Simulation summary

| crystal | space group | theory | bulk modulus [GPa] |
|---|---|---|---|
| scandium platinum boride ScPt2B | P6_222, No. 180 | r2SCAN | 190 |
| magnesium tin molybdenum oxide MgSnMoO6 | P4_2nm, No. 102 | r2SCAN | 173 |